Simulation summary

[HSE06] magnesium orthovanadate in R3̄m: ΔH_f = -2.67 eV per atom
[r2SCAN] Zn₆Cr in Fm3̄m: bulk modulus = 84 GPa
[r2SCAN+rVV10] UIn₂TlCl₈ in P2/m: ΔH_f = -1.51 eV per atom
[HSE06] AlInCu₂S₄ in I4̄2m, vacant Cu site (Va_Cu): (0/-) acceptor level above the valence band = 0.14 eV, (0/-) acceptor level below the conduction band = 1.62 eV
[r2SCAN] CaBiAsO6 in P312, +0.5% biaxial strain in the (11-20) plane: static k value = 11.4
[PBEsol+DMFT at 600 K with a fixed double counting, paramagnetic] Al₂FeLu in Cmcm, double counting: fixed, bands: pbesol, kelvin: 600: energy gap from paramagnetic DMFT = 0.0 eV, DMFT mass enhancement = 1.73, Sommerfeld parameter γ per f.u. in dynamical mean-field theory (DMFT) = 19.8 mJ/(mol K²), largest long-lived local moment of the paramagnet along a single axis from dynamical mean-field theory = 0.91 μB, maximum DMFT instantaneous local moment √⟨m_z²⟩ = 1.92 μB
[r2SCAN+U] Cr₄O₉P₂ in P2₁/c: bulk modulus = 105 GPa
[PBEsol] Sn₇STe₆ in R3̄m: G_H = 29.37 GPa, isotropic Young's modulus in the Voigt–Reuss–Hill (VRH) scheme = 73.32 GPa, elastic stiffness coefficient c11 = 86.17 GPa, elastic stiffness coefficient c12 = 23.13 GPa, elastic stiffness coefficient c13 = 37.35 GPa, elastic stiffness coefficient c33 = 68.73 GPa
[r2SCAN+SOC] potassium hexacyanoplatinate in P3̄1m, electron transport (remark: The electrons are so heavy that they may hop rather than move in bands, which the calculation assumes): thermoelectric power (TEP) at 900 K with doping of 1e+18 per cubic centimetre = -799 μV K⁻¹, thermoelectric power (TEP) at 900 K with doping of 1e+19 per cubic centimetre = -600 μV K⁻¹, thermoelectric power (TEP) at 900 K with doping of 1e+20 per cubic centimetre = -401 μV K⁻¹, thermoelectric power (TEP) at 900 K with doping of 1e+21 per cubic centimetre = -197 μV K⁻¹
[r2SCAN+rVV10] hydridosilsesquioxane in R3̄: bulk modulus divided by modulus of rigidity = 1.74, speed of sound (longitudinal) = 3.38 km s⁻¹, transverse acoustic velocity = 1.93 km s⁻¹, average sound velocity = 2.15 km s⁻¹, θ_D = 278 K, minimum lattice thermal conductivity = 0.77 W/m-K
[r2SCAN] Mg2RhIrO8 in Cmmm: NN Ir–O separation = 1.82 angstrom, NN Rh–O separation = 1.85 angstrom, NN Mg–O separation = 2.03 angstrom
[HSE06] Sn₂RbCsO₃ in R3̄m, -2.4% isotropic strain within the (101̄0) plane: theoretical lowest direct bandgap = 1.708 eV, E_strained − E_unstrained = 5.109 meV per atom, mean in-plane stress (negative in compression) = -1.396 GPa
[r2SCAN] α-FeSi2 on ZnS(110): interfacial energy σ = 1.86 J m-2
[r2SCAN+SOC] Sr6TeSe5 in C2/m, holes: thermoelectric power (TEP) at 900 K with doping of 1e+18 per cubic centimetre = 654 μV K⁻¹, thermoelectric power (TEP) at 900 K with doping of 1e+19 per cubic centimetre = 456 μV K⁻¹, thermoelectric power (TEP) at 900 K with doping of 1e+20 per cubic centimetre = 262 μV K⁻¹, thermoelectric power (TEP) at 900 K with doping of 1e+21 per cubic centimetre = 96 μV K⁻¹
[MACE-MPA-0 (machine-learned potential)] GaPdLaSi in Cmcm: ΔH_f = -0.82 eV per atom
[r2SCAN+SOC] trigonal tellurium, electron transport (remark: The undoped crystal's own electrons and holes change the coefficient by 10 μV/K or more up to 10¹⁹ per cm³ at 600 K and up to 10²⁰ at 900 K, and the second set's often at heavier doping and lower temperature too. Those values, of which some even have their sign reversed, hang on the gap, and on giving electrons and holes the same relaxation time. r2SCAN usually makes a gap too narrow. HSE06 gives these bands a gap of 0.37 eV): thermoelectric power (TEP) at 300 K with doping of 1e+18 per cubic centimetre = -238 μV K⁻¹, thermoelectric power (TEP) at 300 K with doping of 1e+19 per cubic centimetre = -107 μV K⁻¹, thermoelectric power (TEP) at 300 K with doping of 1e+20 per cubic centimetre = -91 μV K⁻¹, thermoelectric power (TEP) at 300 K with doping of 1e+21 per cubic centimetre = -82 μV K⁻¹
[CAM-B3LYP] Sn₂Mo₁₅Se₁₉ in R3̄c, -3% isotropic strain within the (0001) plane: mean atomic volume = 22.5 A^3/atom
[HSE06+SOC] Ga2SiSe in I-42d, holes: thermoelectric power (TEP) at 900 K with doping of 1e+18 per cubic centimetre = 706 μV K⁻¹, thermoelectric power (TEP) at 900 K with doping of 1e+19 per cubic centimetre = 508 μV K⁻¹, thermoelectric power (TEP) at 900 K with doping of 1e+20 per cubic centimetre = 314 μV K⁻¹, thermoelectric power (TEP) at 900 K with doping of 1e+21 per cubic centimetre = 140 μV K⁻¹
[a dielectric-dependent hybrid+SOC] β-Ga₀.₅Al₁.₅O₃/β-Al₁.₅In₀.₂₅Ga₀.₂₅O₃ heterojunction (substrate: β-Al₁.₅In₀.₂₅Ga₀.₂₅O₃(2̄01)): conduction band offset (β-Al1.5In0.25Ga0.25O3 relative to β-Ga0.5Al1.5O3) = -0.221 eV, theoretical band gap E_g of β-Ga0.5Al1.5O3 = 6.845 eV, theoretical band gap E_g of β-Al₁.₅In₀.₂₅Ga₀.₂₅O₃ = 6.357 eV
[PBEsol] Cu₂HgSbSe₄ in I4̄2m: ΔH_f = -0.13 eV per atom
[r2SCAN] Zr₃YF₁₅ in C2/c: effective mass of holes in the b direction = 13 mₑ, hole effective mass at 5° from the a axis = 16 mₑ
[r2SCAN] Ir₃MgY₂Ge₄ in P4̄m2: Y 4d orbital occupancy per atom = 2.1, centroid of the occupied Y 4d PDOS (E_F = 0) = -2.58 eV, Ir 5d orbital occupancy per atom = 8.2, centroid of the occupied Ir 5d PDOS (E_F = 0) = -3.00 eV, Ge 4s orbital occupancy per atom = 1.4, centroid of the occupied Ge 4s PDOS (E_F = 0) = -9.46 eV
[r2SCAN+rVV10] Ni₃Fe₃Sb₄ in P2/m: mean atomic volume = 16.4 A^3/atom
[r2SCAN] Be₂RaSi₂O₇ in Pmn2₁: ΔH_f = -3.14 eV per atom